Calculated properties

Within r²SCAN+rVV10, rhombohedral CaYbSbI [R3m] is found to have an ω_p of 0.63 eV, an RMS Fermi velocity of 1.66 ×10⁵ m/s, a resistivity–mean free path product (ρλ) of 355 ×10⁻¹⁶ Ω m², a smallest intraband plasma frequency of 0.58 eV, an ω_p,max of 0.65 eV and a product of bulk resistivity and mean free path (ρ_0λ) along the optimal axis of 331 ×10⁻¹⁶ Ω m².

monoclinic MnNi4Ga [C2/m] was studied in DFT-r2SCAN, where its ω_p equals 3.56 eV, its RMS Fermi velocity equals 2.96 ×10⁵ m/s, its resistivity–mean free path product (ρλ) equals 12.4 ×10⁻¹⁶ Ω m², its smallest intraband plasma frequency equals 2.59 eV, its ω_p,max equals 4.13 eV and its product of bulk resistivity and mean free path (ρ_0λ) along the optimal axis equals 9.39 ×10⁻¹⁶ Ω m².